First-principles data

crystal  space group  theory  main EELS peak energy (TDDFT) [eV]
BaZnMoF7  P21/c  time-dependent r2SCAN  26.4